At the DFT (PBEsol) level, LiAg4Br5 in I4/m shows a volume of the unit cell (20 atoms) of 449.5 Å³ and a volume per atom of 22.48 Å³.